DFT results

crystal & space group & system & theory & remark & result \\
\hline
C4CaMg3O12 & R32, rhombohedral & Ca self-interstitial (Ca(i)) & HSE & further charges may be stable & (+1/0) thermodynamic transition level above the valence band edge 5.02 eV; (+1/0) thermodynamic transition level below the conduction band edge 2.02 eV \\
arsenic triacetate (C6H9AsO6) & R3c, rhombohedral & - & r²SCAN+rVV10 & - & conduction-band effective mass parallel to the ab plane 13 mₑ; conduction-band effective mass along c 16 mₑ \\
Ag2GeHgSe3Te & Cm, monoclinic & CB electrons & r²SCAN with spin–orbit coupling & The undoped crystal's own electrons and holes change the coefficient by 10 μV/K or more up to 10¹⁸ per cm³ at 300 K, up to 10¹⁹ at 600 K and up to 10¹⁹ at 900 K, and the second set's often at heavier doping and lower temperature too. Those values hang on the gap, and on giving electrons and holes the same relaxation time. r2SCAN usually makes a gap too narrow. HSE06 gives these bands a gap of 0.35 eV & 900 K Seebeck coefficient when doped to 1e+18 carriers per cubic centimeter -54 μV K⁻¹; 900 K Seebeck coefficient when doped to 1e+19 carriers per cubic centimeter -79 μV K⁻¹; 900 K Seebeck coefficient when doped to 1e+20 carriers per cubic centimeter -124 μV K⁻¹ \\
BaBi6O4(PO4)4 & P-1 & - & r²SCAN & - & F_vib including zero-point energy at 50 K 73 meV per atom; F_vib including zero-point energy at 100 K 71 meV per atom; F_vib including zero-point energy at 200 K 58 meV per atom; F_vib including zero-point energy at 298 K 38 meV per atom; F_vib including zero-point energy at 600 K -57 meV per atom; F_vib including zero-point energy at 1000 K -236 meV per atom \\
Ba2Pd3 & Cmce, orthorhombic & - & r²SCAN & - & average Bader volume of Ba 26.5 Å^3; average Bader volume of Pd 24.8 Å^3 \\
C2CuV4Zn & P-6m2, hexagonal & - & SOGGA11 & - & D(E) averaged from about 0.2 eV below to about 0.2 eV above E_F 0.791 states/eV per atom \\
V2Mn4GeSi & P4/mmm & - & r²SCAN & - & normalized volume derivative of the magnetic moment, (V/M)(dM/dV) 1.08; bulk modulus (K) 114 GPa \\
ordered VW0.5Mo0.5 & Fm-3m, cubic & at a pressure of 6 GPa & r²SCAN & - & lattice parameter a 6.075 angstrom; theoretical density 11.31 g/cm³; mean distance to the closest neighbouring atom 2.631 angstrom; distance from tungsten to the closest atom in its first coordination shell 2.631 angstrom; maximum first-shell bond length around tungsten 2.631 angstrom; volumetric change -2.283 % \\
V3B4 & Immm & (112) surface, ending in B over VB & r²SCAN & - & work function φ 4.72 eV \\
cesium tetrafluoroantimonate(III) (CsSbF4) & Pbam, orthorhombic & (010) surface plane, 2 F termination above a half layer of Sb and 2 F, from the bulk band edges & r²SCAN & - & conduction band minimum below the vacuum level 2.15 eV \\
CaMg(AsO4)F & C2/c & O vacancy, site 8f at 0.18 0.44 0.92 & DD-RSH-CAM & further charges may be stable & (+2/0) thermodynamic transition level above the valence band edge 4.66 eV; (+2/0) thermodynamic transition level below the conduction band edge 4.17 eV \\
Sr2ZnGa3Al4 & P-4m2 & - & r²SCAN & - & CIE L* 80; a* value 0.00; b* (CIELAB color) -3; C*_ab 4 \\